Simulation summary

According to r2SCAN meta-GGA, CaPd5Sb2 (Immm) has an interband ε2 (3 eV) of 8.0 and an interband ε2 (5 eV) of 5.2.

According to r2SCAN meta-GGA, Ni₄HfSc (F4̄3m) has a calculated band gap with spin-orbit coupling of 0.00 eV.

At the r2SCAN+rVV10 level, HoRh3Ge7 (R-3c) shows a density of 8.98 g/cm³, an energy above competing phases of 2 meV/atom and a states at Fermi level of 0.18 per eV per atom.

According to r2SCAN meta-GGA, AlAu₃Ti (Pm3̄m) has a calculated band gap with spin-orbit coupling of 0.00 eV.

According to GGA-PBEsol, WMoCa₂O₈ (P2/c) has a hole mass (harmonic mean over directions) of 2.125 m_e.

According to r2SCAN meta-GGA, Ru₃Co₄ (I4/mmm) (remark: the magnetic order is undecided) has a magnetic moment of 0.0 μB per atom.

At the r2SCAN+rVV10 with HSE06 band edges level, Se on As's site in wurtzite InAs (P63mc) (in the growth that favours it most) shows a formation energy with Fermi level in mid gap of -0.19 eV.

At the r2SCAN meta-GGA level, AuPtYCa (Amm2) shows a nearest neighbours (Pt–Au) of 2.88 Å, a nearest neighbours (Ca–Pt) of 2.96 Å and a nearest neighbours (Y–Pt) of 2.98 Å.